When Ga2AlPSb2 (I-4m2, tetragonal) is calculated with r2SCAN, the cell volume V is 254.2 Å³, the number of formula units Z is 2 and the volume per atom is 21.18 Å³. When YSbO3 (R-3, rhombohedral) is calculated with HSE06, the cell volume V (hexagonal axes, 30 atoms) is 781.8 Å³. We ran PBEsol on YScCS (R3m, rhombohedral) and found that its cell volume V (hexagonal axes) is 198.5 Å³, its number of atoms in the cell is 12 and its volume per atom is 16.54 Å³. When Bi2Sn3Se6 (R-3m, rhombohedral) is calculated with r²SCAN+rVV10, the cell volume V (hexagonal axes) is 922.0 Å³ and the number of atoms in the cell is 33. We ran PBEsol on Hf2W3VC6 (P3m1) and found that its cell volume V is 126.8 Å³ and its number of atoms in the cell is 12. When K2CaTaAs3 (Pnma, orthorhombic) is calculated with r2SCAN, the cell volume V is 870.8 Å³ and the number of formula units Z is 4. We ran r²SCAN+rVV10 on Na3Pt (P6_3/mmc, hexagonal) and found that its cell volume V is 185.8 Å³ and its number of atoms in the cell is 8. We ran r2SCAN on PrNi4B (P6/mmm) and found that its cell volume V is 153.1 Å³ and its number of atoms in the cell is 12.